- Fm-3m NiSi2(110) on Fm-3m PtSn2(110): r²SCAN+rVV10 work of separation per unit area 1.37 J m⁻², shortest nearest-neighbour distance across the interface 2.62 Å, interfacial contact potential 0.12 eV
- Fm-3m Pd(111) on P63/mmc Na3Sb(0001): r²SCAN+rVV10 (remark: this method failed a lab check: work of separation) work of separation per unit area 1.45 J m⁻²
- SiO₂ (100) (P4₃2₁2)/Na₂Te (111) interface: r²SCAN+rVV10 work of separation per unit area 1.25 J m⁻², shortest nearest-neighbour distance across the interface 2.20 Å, interface dipole 2.80 eV
- interface between Ru (0001) and ZnWO₄ (010): r²SCAN+rVV10 (remark: this method failed a lab check: a work of adhesion's change between two substrates) interface separation energy 1.43 J m⁻², Wad (capped at 2γ_metal) 1.43 J m⁻², equilibrium wetting angle θeq 124 deg
- YPO₄ (100)/NaYS₂ (0001) interface: r²SCAN+rVV10 work of separation per unit area 0.340 J m⁻², shortest nearest-neighbour distance across the interface 2.32 Å, interface dipole 0.533 eV
- Cmcm Hf3AlN(001) on Pnma LaYO3(100): r²SCAN+rVV10 (remark: this method failed a lab check: work of separation) work of separation per unit area 2.05 J m⁻²
- AgBr (100)/CuInSe₂ (110) interface, fit 2: r²SCAN+rVV10 work of separation per unit area 0.516 J m⁻², shortest nearest-neighbour distance across the interface 2.69 Å, interface dipole -0.0183 eV
- CaAg (111)/InGaZnO₄ (112̄0) interface: r²SCAN+rVV10 (remark: this method failed a lab check: work of separation) work of separation per unit area 2.51 J m⁻²
- LaAsTe (001)/MgGeO₃ (110) interface: r²SCAN+rVV10 work of separation per unit area 0.73 J m⁻², shortest nearest-neighbour distance across the interface 2.42 Å, interface dipole 0.20 eV
- Pd (110)/AgInTe₂ (110) interface: r²SCAN+rVV10 (remark: this method failed a lab check: work of separation) work of separation per unit area 2.46 J m⁻²
- V₃Si (100)/Cu₂SnTe₃ (010) interface: r²SCAN+rVV10 work of separation per unit area 2.41 J m⁻², shortest nearest-neighbour distance across the interface 2.38 Å, interfacial contact potential -0.82 eV
- VB₂ (101̄1)/bcc W (111) interface: r²SCAN+rVV10 work of separation per unit area 4.24 J m⁻², shortest nearest-neighbour distance across the interface 2.05 Å, interfacial contact potential 0.464 eV
- YB₄ (110)/CaF₂ (111) interface: r²SCAN+rVV10 (remark: this method failed a lab check: work of separation) work of separation per unit area 0.85 J m⁻²
- P63/mmc Ti3Al(0001) on Fm-3m K2Te(111): r²SCAN+rVV10 (remark: this method failed a lab check: work of separation) work of separation per unit area 0.915 J m⁻²
- orthorhombic SrZrO₃ (001)/InAs (110) interface: r²SCAN+rVV10 work of separation per unit area 1.20 J m⁻², shortest nearest-neighbour distance across the interface 2.18 Å, interface dipole -1.64 eV
- Ti₅Si₄ (001)/CuBS₂ (103) interface: r²SCAN+rVV10 (remark: this method failed a lab check: work of separation) work of separation per unit area 1.98 J m⁻²
- Pt (111)/Zr₃O (0001) interface: r²SCAN+rVV10 work of separation per unit area 6.03 J m⁻², shortest nearest-neighbour distance across the interface 2.53 Å, interfacial contact potential 1.41 eV
- interface between Cd (0001) and C49-structured TiSi₂ (111): r²SCAN+rVV10 interface separation energy 1.16 J m⁻², Wad (capped at 2γ_metal) 0.92 J m⁻², equilibrium wetting angle θeq 0 deg, equilibrium interfacial distance d0 2.19 Å
- CaS (100)/LaBr₃ (101̄1) interface: r²SCAN+rVV10 work of separation per unit area 0.358 J m⁻², shortest nearest-neighbour distance across the interface 2.81 Å, interface dipole -1.00 eV
- BaS (100)/SrF₂ (110) interface: r²SCAN+rVV10 work of separation per unit area 0.428 J m⁻², shortest nearest-neighbour distance across the interface 2.85 Å, interface dipole 0.678 eV
- LiCl (100)/CaMoO₄ (001) interface: r²SCAN+rVV10 work of separation per unit area 0.738 J m⁻², shortest nearest-neighbour distance across the interface 1.97 Å, interface dipole 0.0213 eV
- interface between Sb (0001) and BeAl₂O₄ (101): r²SCAN+rVV10 (remark: this method failed a lab check: a work of adhesion's change between two substrates) interface separation energy 0.37 J m⁻², Wad (capped at 2γ_metal) 0.37 J m⁻², equilibrium wetting angle θeq 77 deg
- Cu₂ZnGeTe₄ (001)/BaSnO₃ (100) interface: r²SCAN+rVV10 work of separation per unit area 1.38 J m⁻², shortest nearest-neighbour distance across the interface 1.98 Å, interface dipole 0.575 eV
- Cu₂ZnGeTe₄ (001)/AlP (100) interface: r²SCAN+rVV10 work of separation per unit area 1.24 J m⁻², shortest nearest-neighbour distance across the interface 2.22 Å
- LaRu₂ (111)/BaPdS₂ (110) interface: r²SCAN+rVV10 (remark: this method failed a lab check: work of separation) work of separation per unit area 1.57 J m⁻²
- P63/mmc MoSe2(0001) on Pbam Bi2Al4O9(100): r²SCAN+rVV10 work of separation per unit area 0.153 J m⁻², shortest nearest-neighbour distance across the interface 3.50 Å, interface dipole -0.0516 eV
- ZnO (101̄0)/NdBO₃ (101) interface: r²SCAN+rVV10 work of separation per unit area 1.21 J m⁻², shortest nearest-neighbour distance across the interface 1.96 Å, interface dipole 0.619 eV
- TiAl (110)/As₂Te₃ (100) interface: r²SCAN+rVV10 (remark: this method failed a lab check: work of separation) work of separation per unit area 2.04 J m⁻²
- AuSn (101̄0)/La₂SiO₅ (010) interface: r²SCAN+rVV10 (remark: this method failed a lab check: work of separation) work of separation per unit area 0.67 J m⁻²
- KBr (100)/CuInS₂ (110) interface, fit 2: r²SCAN+rVV10 work of separation per unit area 0.282 J m⁻², shortest nearest-neighbour distance across the interface 2.77 Å, interface dipole -1.41 eV
- P-3m1 BaMg2Bi2(0001) on F-43m ZnTe(110): r²SCAN+rVV10 work of separation per unit area 0.497 J m⁻², shortest nearest-neighbour distance across the interface 2.75 Å, interface dipole -0.762 eV
- As₂Te₃ (201)/GaSb (110) interface: r²SCAN+rVV10 work of separation per unit area 0.297 J m⁻², shortest nearest-neighbour distance across the interface 2.73 Å, interface dipole -0.0784 eV